SrRhAl4Si2 [No. 123]; Meep, on r²SCAN; polarization extinction ratio (PER) of the wire grid at 365 nm 26.8 dB; TM transmittance of the wire-grid polarizer at 365 nm 66 %
Ti3Co4Cu [No. 166]; Meep, on r²SCAN; polarization extinction ratio (PER) of the wire grid at 365 nm 40.7 dB; TM transmittance of the wire-grid polarizer at 365 nm 65 %
zinc-blende indium antimonide [No. 216], gap: G0W0, wavelength: 365, period: 100, width: 30, height: 150; Meep, on r²SCAN+rVV10 with the gap of G₀W₀@r²SCAN; polarization extinction ratio (PER) of the wire grid at 365 nm 38.2 dB; TM transmittance of the wire-grid polarizer at 365 nm 60 %
TaNi2Te2 [Pnma]; Meep, on r²SCAN; polarization extinction ratio (PER) of the wire grid at 365 nm 32.0 dB; TM transmittance of the wire-grid polarizer at 365 nm 65 %
CuAlGeS4 [I-4]; Meep, on r²SCAN+rVV10 with the gap of HSE06; polarization extinction ratio (PER) of the wire grid at 365 nm 11.6 dB; TM transmittance of the wire-grid polarizer at 365 nm 79 %
ScZr4N5 [No. 87]; Meep, on r²SCAN; polarization extinction ratio (PER) of the wire grid at 365 nm 3.3 dB; TM transmittance of the wire-grid polarizer at 365 nm 72 %
chalcopyrite CdSiAs2 [I-42d]; Meep, on r²SCAN+rVV10 with the gap of HSE06; polarization extinction ratio (PER) of the wire grid at 365 nm 35.6 dB; TM transmittance of the wire-grid polarizer at 365 nm 61 %